- Ca2Pd3AgGa4 (P-4m2): PET-OMAD-S (machine-learned potential) volume of the unit cell (10 atoms) 187.7 Å³
- Y4Ag2InGa (R-3m, rhombohedral): DFT (r2SCAN) volume of the unit cell (hexagonal axes) 585.2 Å³, number of formula units Z 3
- Ga2GeO5 (P-1, triclinic): r²SCAN+rVV10 volume of the unit cell 334.4 Å³, number of formula units Z 4
- Cs2HfCl5I (I4mm): PET-OMat-S+D3(BJ) (machine-learned potential) volume of the unit cell 613.4 Å³, number of formula units Z 2
- Ac2SeTeCl2 (P-3m1, trigonal): DFT (PBEsol) volume of the unit cell (Z = 1) 169.4 Å³, volume per atom 28.24 Å³
- Zr3NbAg2 (P4/mmm, tetragonal): DFT (PBEsol) volume of the unit cell 117.5 Å³, number of formula units Z 1
- KLaZr2O6 (I-42m, tetragonal): DFT (PBE) volume of the unit cell 282.5 Å³, number of formula units Z 2, volume per atom 14.13 Å³
- WTa2 (P-3m1): MACE-MPA-0 (machine-learned potential) volume of the unit cell (6 atoms) 106.4 Å³
- K2LaF5 (P4/mmm): r²SCAN+rVV10 volume of the unit cell 143.9 Å³, number of atoms in the cell 8
- W3Mo (Cmmm): hybrid DFT (HSE06) volume of the unit cell 125.8 Å³, number of formula units Z 2
- Li8PbO6 (octalithium plumbate) (R-3, rhombohedral): WC volume of the unit cell (hexagonal axes) 428.3 Å³, number of atoms in the cell 45
- YSc3AlN5 (Imm2): DFT (PBEsol) volume of the unit cell (20 atoms) 227.3 Å³
- hcp elemental tin: MACE-MPA-0 (machine-learned potential) volume of the unit cell (2 atoms) 54.96 Å³
- CaHgF5 (C2/c, monoclinic): DFT (r2SCAN) volume of the unit cell 479.4 Å³, number of atoms in the cell 28
- Hf5ScFeSb2 (Amm2, orthorhombic): SCAN volume of the unit cell (18 atoms) 364.9 Å³, volume per atom 20.27 Å³
- Mg4HfN4 (I-4): DFT (r2SCAN) volume of the unit cell 293.6 Å³, number of atoms in the cell 18
- LiNbO3-type lithium metatantalate: PET-OMat-S (machine-learned potential) volume of the unit cell (hexagonal axes, Z = 6) 324.8 Å³, volume per atom 10.83 Å³
- SrCa3Sn2O8 (Pm, monoclinic): hybrid DFT (HSE06) volume of the unit cell 188.3 Å³, number of formula units Z 1
- BaCoF4 (Cmc21, orthorhombic): B3LYP volume of the unit cell (Z = 4) 376.3 Å³
- AuAlSSe (Cc, monoclinic): PET-MAD-S 1.6+D3(BJ) (machine-learned potential) volume of the unit cell 356.3 Å³, number of formula units Z 4
- Ba2CdAs2 (Cmc21, orthorhombic): DFT (r2SCAN) volume of the unit cell (20 atoms) 657.5 Å³, volume per atom 32.87 Å³
- α-potassium acid fluoride (I4/mcm, tetragonal): PET-MAD-S 1.6 (machine-learned potential) volume of the unit cell (Z = 4) 212.3 Å³
- Mg3Cu2 (P-3m1, trigonal): DFT (r2SCAN) volume of the unit cell (Z = 1) 89.90 Å³
- B2GaAl2N5 (I-4m2, tetragonal): PET-OMat-S+D3(BJ) (machine-learned potential) volume of the unit cell (Z = 2) 172.9 Å³, volume per atom 8.644 Å³
- Zn2TiO4 (dizinc titanate) (I4/mmm, tetragonal): rigid-ion Morse (force field) volume of the unit cell 155.7 Å³, number of formula units Z 2
- In3Ga2As2PSb2 (C2, monoclinic): DFT (PBEsol) (remark: doubtful: it relaxed to a cell whose proportions differ from the given one's by over 8%) volume of the unit cell 1111 Å³, number of atoms in the cell 40, volume per atom 27.76 Å³
- RhPtCuIn (F-43m, cubic): DFT (r2SCAN) volume of the unit cell 240.2 Å³, number of formula units Z 4, volume per atom 15.01 Å³
- Ba2ScAsO6 (Fm-3m): DFT (PBEsol) volume of the unit cell 511.9 Å³, number of atoms in the cell 40, volume per atom 12.80 Å³
- Li2MnF6 (lithium hexafluoromanganate(IV)) (P-31m, trigonal): DFT (PBEsol) volume of the unit cell 87.72 Å³, number of atoms in the cell 9
- Al4B6O15 (R3, rhombohedral): DFT (r2SCAN) volume of the unit cell (hexagonal axes) 734.2 Å³, number of atoms in the cell 75, volume per atom 9.790 Å³
- Ge4SSeTe2 (Pm, monoclinic): DFT (LDA) volume of the unit cell 189.8 Å³, number of formula units Z 1
- GaAlB2As2P2 (Pm, monoclinic): DFT (PBEsol) volume of the unit cell 134.6 Å³, number of atoms in the cell 8